{"compound": "GdAt₂Cl", "space_group": "C2/m", "method": "r2SCAN+rVV10", "principal component of the electric field gradient at the gadolinium site [×10²¹ V/m²]": -4.21, "quadrupole asymmetry parameter for gadolinium": 0.88, "magnitude of the Gd quadrupole coupling constant [MHz]": 129, "frequency of the uppermost Gd NQR line [MHz]": 72.5, "principal component of the electric field gradient at the astatine site [×10²¹ V/m²]": -32.7, "quadrupole asymmetry parameter for astatine": 0.19}
{"compound": "Ni₄Pt₃Zn", "space_group": "C2", "method": "r²SCAN", "principal component of the electric field gradient at the zinc site [×10²¹ V/m²]": 1.78, "quadrupole asymmetry parameter for zinc": 0.76, "magnitude of the Zn quadrupole coupling constant [MHz]": 5.24, "frequency of the uppermost Zn NQR line [MHz]": 1.44}
{"compound": "GePS", "space_group": "Pnna", "method": "r2SCAN+rVV10", "principal component of the electric field gradient at the phosphorus site [×10²¹ V/m²]": -7.54, "quadrupole asymmetry parameter for phosphorus": 0.44, "principal component of the electric field gradient at the sulfur site [×10²¹ V/m²]": -15.9, "quadrupole asymmetry parameter for sulfur": 0.40, "magnitude of the S quadrupole coupling constant [MHz]": 26.6, "frequency of the uppermost S NQR line [MHz]": 13.7}
{"compound": "Cu2ZnGeTe3S", "space_group": "Cm", "method": "r2SCAN+rVV10", "principal component of the electric field gradient at the copper site [×10²¹ V/m²]": -1.95, "quadrupole asymmetry parameter for copper": 0.35, "magnitude of the Cu quadrupole coupling constant [MHz]": 10.4, "frequency of the uppermost Cu NQR line [MHz]": 5.28, "principal component of the electric field gradient at the zinc site [×10²¹ V/m²]": 1.61, "quadrupole asymmetry parameter for zinc": 0.48}
{"compound": "ZrTa₂Nb₃", "space_group": "P4/mmm", "method": "r²SCAN", "principal component of the electric field gradient at the zirconium site [×10²¹ V/m²]": -5.06, "quadrupole asymmetry parameter for zirconium": 0.00, "magnitude of the Zr quadrupole coupling constant [MHz]": 21.5, "frequency of the uppermost Zr NQR line [MHz]": 6.45, "principal component of the electric field gradient at the tantalum site [×10²¹ V/m²]": 5.24, "quadrupole asymmetry parameter for tantalum": 0.00}
{"compound": "Ba2NiOsO6", "space_group": "Fm-3m", "method": "r2SCAN+U", "principal component of the electric field gradient at the barium site [×10²¹ V/m²]": 0.00, "principal component of the electric field gradient at the nickel site [×10²¹ V/m²]": 0.00, "principal component of the electric field gradient at the osmium site [×10²¹ V/m²]": 0.00, "principal component of the electric field gradient at the oxygen site [×10²¹ V/m²]": 7.49, "quadrupole asymmetry parameter for oxygen": 0.00, "magnitude of the O quadrupole coupling constant [MHz]": 4.64}
{"compound": "Sr₂LaZn₉", "space_group": "R3̄m", "method": "r²SCAN", "principal component of the electric field gradient at the strontium site [×10²¹ V/m²]": -1.12, "quadrupole asymmetry parameter for strontium": 0.00, "magnitude of the Sr quadrupole coupling constant [MHz]": 8.27, "frequency of the uppermost Sr NQR line [MHz]": 1.38, "principal component of the electric field gradient at the lanthanum site [×10²¹ V/m²]": 7.80, "quadrupole asymmetry parameter for lanthanum": 0.00}
{"compound": "BaAgCd₂", "space_group": "Cmcm", "method": "r²SCAN", "principal component of the electric field gradient at the barium site [×10²¹ V/m²]": 5.75, "quadrupole asymmetry parameter for barium": 0.43, "magnitude of the Ba quadrupole coupling constant [MHz]": 32.8, "frequency of the uppermost Ba NQR line [MHz]": 16.9, "principal component of the electric field gradient at the silver site [×10²¹ V/m²]": 12.0, "quadrupole asymmetry parameter for silver": 0.39}
{"compound": "C₆H₄BrHgNO₂", "space_group": "C2/c", "method": "r2SCAN+rVV10", "principal component of the electric field gradient at the nitrogen site [×10²¹ V/m²]": -4.92, "magnitude of the N quadrupole coupling constant [MHz]": 2.43, "frequency of the uppermost N NQR line [MHz]": 1.90, "principal component of the electric field gradient at the bromine site [×10²¹ V/m²]": -27.1, "quadrupole asymmetry parameter for bromine": 0.65}
{"compound": "LiLa2AsO6", "space_group": "C2/m", "method": "r²SCAN", "principal component of the electric field gradient at the lithium site [×10²¹ V/m²]": 0.019, "quadrupole asymmetry parameter for lithium": 0.41, "magnitude of the Li quadrupole coupling constant [MHz]": 0.018, "frequency of the uppermost Li NQR line [MHz]": 0.009, "principal component of the electric field gradient at the lanthanum site [×10²¹ V/m²]": -6.35, "quadrupole asymmetry parameter for lanthanum": 0.79}
{"compound": "KMnOsO₆", "space_group": "P312", "method": "r²SCAN", "principal component of the electric field gradient at the potassium site [×10²¹ V/m²]": -1.39, "quadrupole asymmetry parameter for potassium": 0.06, "magnitude of the K quadrupole coupling constant [MHz]": 2.02, "frequency of the uppermost K NQR line [MHz]": 1.01, "principal component of the electric field gradient at the manganese site [×10²¹ V/m²]": 0.51, "quadrupole asymmetry parameter for manganese": 0.99}
{"compound": "KPbSb", "space_group": "P63mc", "method": "r2SCAN+rVV10", "principal component of the electric field gradient at the antimony site [×10²¹ V/m²]": -12.6, "quadrupole asymmetry parameter for antimony": 0.00, "magnitude of the Sb quadrupole coupling constant [MHz]": 165, "frequency of the uppermost Sb NQR line [MHz]": 49.6}